Sr5As3H (P63/mcm), P substituting for As, 1 in 12 by vdW-DF3-opt1 => theoretical largest eigenvalue gap in the neighborhood of the Fermi level 0.676 eV, theoretical highest occupied to lowest unoccupied eigenvalue gap 0.676 eV
Ni2AuCd (P4/mmm) by DFT-HSE06 => volume per atom 14 Å^3/atom
KCsF3 (P21/m, #11) by DFT-r2SCAN => theoretical band gap Eg 1.5 eV
Al3Ru4B2 (P4/mmm, #123) by DFT-r2SCAN => rms displacement of Ru along c at 298 K 0.051 Å, rms displacement of Ru perpendicular to c at 298 K 0.055 Å, rms displacement of Al along c at 298 K 0.069 Å, rms displacement of Al perpendicular to c at 298 K 0.066 Å, rms displacement of B along c at 298 K 0.065 Å, rms displacement of B perpendicular to c at 298 K 0.073 Å
tetragonal CdGeAs2(110) on tetragonal AgAlSe2(110) by r2SCAN+rVV10 => work of separation per unit interface area 1.17 J/m^2, shortest interfacial contact distance 2.41 Å, interface dipole energy -0.21 eV
SrMgAlSn2 (I-4m2) by DFT-r2SCAN => volume-normalised absorption cross-section of a small spherical particle in water over 400–700 nm 9.9 μm²/μm³, volume-normalised absorption cross-section of a small spherical particle in water over 700–1350 nm 4.6 μm²/μm³
BeMgO2 (Pna21, #33) by DFT-r2SCAN => formation energy per atom -2.9 eV/atom
Bi2Pd3Ca2 (C2/m, #12) by DFT-r2SCAN => calcium 3d density of states at the Fermi energy per eV per calcium atom 0.34, palladium 4d density of states at the Fermi energy per eV per palladium atom 0.25, bismuth 6s density of states at the Fermi energy per eV per bismuth atom 0.031, bismuth 6p density of states at the Fermi energy per eV per bismuth atom 0.53